DFT results

Q: What does HSE06+SOC give for Sr3GaP3 [Cmce]?
A: The undoped conductivity σ along lattice vector a divided by scattering time τ at 900 K is 0.00076 ×10¹⁸ per Ω m s, the undoped electrical conductivity over relaxation time along the b axis at 900 K is 0.0012 ×10¹⁸ per Ω m s and the relaxation-time-normalized electrical conductivity of the undoped crystal parallel to the c axis at 900 K is 0.0014 ×10¹⁸ per Ω m s.

Q: What does r2SCAN+SOC give for ZnIn2GeN4 [I-42m] (remark: The undoped crystal's own electrons and holes change the coefficient by 10 μV/K or more up to 10¹⁹ per cm³ at 900 K, and the second set's often at heavier doping and lower temperature too. Those values hang on the gap, and on giving electrons and holes the same relaxation time. r2SCAN usually makes a gap too narrow. HSE06 gives these bands a gap of 1.54 eV)?
A: The ratio of electrical conductivity to relaxation time at 600 K without doping is 0.0041 ×10¹⁸ per Ω m s and the ratio of electrical conductivity to relaxation time at 900 K without doping is 0.096 ×10¹⁸ per Ω m s.

Task: estimate the r2SCAN+SOC result for S<sub>2</sub>Sr [I4/mcm, tetragonal].
Answer: ratio of electrical conductivity to relaxation time at 900 K without doping 0.00038 ×10¹⁸ per Ω m s

Q: What does r2SCAN+SOC give for Se<sub>2</sub>TeZn<sub>3</sub> [Cc, monoclinic]?
A: The ratio of electrical conductivity to relaxation time at 900 K without doping is 0.00019 ×10¹⁸ per Ω m s.